Simulation summary

1. Ti3ZnB4 (Pmmm): r²SCAN atomic volume 10.1 Å3/atom
2. AuScSnTe$_{3}$ (#63): r²SCAN+rVV10 atomic volume 27.9 Å3/atom